BaAg2SnSb2 [P-3m1] | r2SCAN+rVV10 (remark: metallic, and in good metals electrons carry most of the heat) | ratio of bulk to shear moduli (K/G) 2.28 | longitudinal sound velocity v_L 3.30 km s⁻¹ | speed of sound (transverse waves) 1.73 km s⁻¹ | mean sound velocity v_m 1.94 km s⁻¹ | Debye temp. 191 K | minimum lattice contribution to the thermal conductivity 0.41 W/(m K)
monoclinic Ge4Se2Sn3Te5 [Cm, #8] | HSE06 | formation energy -0.17 eV/atom
La4Cu3Sb8 [I-42m] | r2SCAN+rVV10 | 5s-projected electron count per Sb site in the occupied bands 1.6 | E_F-referenced center of mass of the occupied Sb 5s partial DOS -9.27 eV | 5p-projected electron count per Sb site in the occupied bands 3.5 | E_F-referenced center of mass of the occupied Sb 5p partial DOS -2.61 eV
monoclinic Cl7In2Sn2Tl [C2/m, #12] | r2SCAN+rVV10 | energy above the convex hull 101 meV/atom | cohesive energy 3.07 eV/atom | ρ 3.95 g cm⁻³ | energy of formation including the spin-orbit interaction -1.064 eV/atom
tetragonal GeIn2S [I-42d, #122] | Boltzmann equation in the hybrid HSE06 | wave-like tunneling fraction of κ_L at 300 K from the Boltzmann transport equation with HSE06 1.89 % | ratio of κ_L along the most conductive direction to that along the least conductive at 300 K (Boltzmann transport, HSE06) 1.06 | κ_L along the lowest-κ direction at 300 K (HSE06, BTE) 7.13 W/(m K) | average phonon linewidth-to-frequency ratio at 300 K from the Boltzmann transport equation with HSE06 1.19 % | average lattice thermal conductivity at 300 K from the Boltzmann transport equation (HSE06) 7.41 W/(m K) | average lattice thermal conductivity at 300 K for a grain size of 20 nm (HSE06) 1.87 W/(m K)
Fm-3m indium monotelluride (110)/R-3m RbHoO2(10-14) | r2SCAN+rVV10 (remark: this method failed a lab check: work of separation) | work per unit area to separate the interface into two free surfaces 0.58 J m⁻²
molybdenum disulfide/PtTeS van der Waals heterostructure | HSE06 with r2SCAN's spin-orbit shift | computed bandgap of the bottom layer 1.23 eV | computed bandgap of the top layer 2.07 eV
ZnAlON [Pmc21] | r2SCAN + SOC | intrinsic S_bb(900 K) -944 μV K⁻¹ | intrinsic S_cc(900 K) -807 μV K⁻¹
rhombohedral Sb2Se3 [R-3m, #166] | r2SCAN + SOC (remark: The undoped crystal's own electrons and holes change the coefficient by 10 μV/K or more up to 10¹⁸ per cm³ at 300 K, up to 10¹⁹ at 600 K and up to 10²⁰ at 900 K, and the second set's often at heavier doping and lower temperature too. Those values hang on the gap, and on giving electrons and holes the same relaxation time. r2SCAN usually makes a gap too narrow. HSE06 gives these bands a gap of 0.19 eV) | intrinsic Seebeck coefficient at 300 K with DOS scattering -72 μV K⁻¹ | intrinsic Seebeck coefficient at 600 K with DOS scattering -65 μV K⁻¹ | intrinsic Seebeck coefficient at 900 K with DOS scattering -56 μV K⁻¹
monoclinic AcInTe2 [P21/m, #11] | HSE06 | computed minimum direct band gap 1.841 eV
triclinic C6Ta3Ti2W [P-1, #2], neutral C vacancy defect (next to 3 Ta and 3 Ti), 24-atom supercell | N12 | N(E) within ~0.4 eV of E_F 0.350 states/eV per atom
orthorhombic N3Sr3V [Cmcm, #63] | MACE-MPA-0 (machine-learned potential) | atomic volume 18.8 A^3/atom
monoclinic CN2S2Y6 [C2/m, #12] | r2SCAN | DOS at the Fermi level 0.30 per eV per atom
monoclinic Ga2PdRh3 [P2/m, #10] | SevenNet-l3i5 (machine-learned potential) | formation energy -0.45 eV/atom
Ba4Te3Se [Pmmm] | r2SCAN+rVV10 | single-crystal elastic constant C11 59.1 GPa | single-crystal elastic constant C12 9.7 GPa | single-crystal elastic constant C13 33.5 GPa | single-crystal elastic constant C22 82.1 GPa | single-crystal elastic constant C23 9.8 GPa | single-crystal elastic constant C33 59.3 GPa
monoclinic BaCo3O14P4 [P21/c, #14] | r2SCAN+U | 1D u_rms(Ba) at 298 K 0.094 Å | 1D u_rms(Co) at 298 K 0.081 Å | 1D u_rms(P) at 298 K 0.071 Å | 1D u_rms(O) at 298 K 0.091 Å
tetragonal FeTa2W [P4/mmm, #123] | r2SCAN + SOC | orbital moment of Fe for c-axis magnetisation 0.104 μB | orbital magnetic moment of iron with spins along the a axis 0.092 μB
P63/mmc Zr2InN(0001)/R-3m bismuth selenide (0001) | r2SCAN+rVV10 | shortest distance across the interface 2.62 Å | potential step due to the interface dipole -0.53 eV
tetragonal ordered AlP0.8As0.2 [I-4, #82], under 2 GPa pressure | r2SCAN | lowest ω_opt(Γ) (< 0 if imaginary) 147.4 1/cm | κ_l,avg (300 K) 50.99 W/(m K) | in-plane (⊥ c) lattice thermal conductivity at 300 K 50.91 W/(m K) | c-axis κ_lat at 300 K 51.14 W/(m K) | average lattice thermal conductivity of the isotopically pure crystal at 300 K 50.99 W/(m K)
tetragonal InMg2Rh4Sc [P4/mmm, #123] | r2SCAN | real dielectric function ε_1(633 nm) -1.7 | ε_2 at 633 nm 19
triclinic C2H7N3S2 [P-1, #2] | r2SCAN+D3(BJ) | electron band mass 1.70 mₑ
orthorhombic AlAs3Ga3P [Pmm2, #25] | GFN1-xTB (tight binding) | atomic volume 23.1 A^3/atom
HfSnW2O10 [Cm] | r2SCAN | formation energy -2.43 eV/atom
C14H21NO3 [P21] | r2SCAN+rVV10 | electric field gradient V_zz at N 2.52 ×10²¹ V/m² | nitrogen electric field gradient (EFG) asymmetry parameter 0.30 | abs(C_Q) for N 1.25 MHz | highest-frequency N NQR line 1.03 MHz
monoclinic CrNbS5 [P21/m, #11] | r2SCAN+rVV10 | atomic volume 18.7 A^3/atom
tetragonal Nb2PtRh [I4/mmm, #139] | r2SCAN | shortest Nb–Nb distance 2.82 Å | minimum Rh–Pt interatomic distance 2.82 Å
orthorhombic Ba3PtSr2 [Immm, #71] | r2SCAN | electric field gradient V_zz at Sr -1.24 ×10²¹ V/m² | strontium electric field gradient (EFG) asymmetry parameter 0.03 | abs(C_Q) for Sr 9.17 MHz | highest-frequency Sr NQR line 1.53 MHz
hexagonal Ag3Mg13 [P-6m2, #187] | r2SCAN | 400–700 nm absorption cross section per volume of a sphere in water in the small-particle limit 6.1 μm²/μm³ | 700–1350 nm absorption cross section per volume of a sphere in water in the small-particle limit 2.0 μm²/μm³
monoclinic ScSe3Y [C2/m, #12], Se vacancy defect, crystallographic site 4i, (x, y, z) = (0.25, 0, 0.74) | DD-RSH-CAM (remark: further charges may be stable) | double donor level (+/2+) above E_v 1.65 eV | double donor level (+/2+) below E_c 0.05 eV | donor level (0/+) above E_v 1.69 eV | donor level (0/+) below E_c 0.01 eV
orthorhombic CaSb2SnZn [Cmc21, #36] | optB88-vdW | N(E) within ~0.2 eV of E_F 0.187 states/eV per atom
Ag3Zn4Al2 [C2/m] | r2SCAN | real dielectric function ε_1(633 nm) -21 | ε_2 at 633 nm 18
triclinic Cd2S2Se2Sn [P1, #1] | PET-OMAD-S (machine-learned potential) | atomic volume 26.2 A^3/atom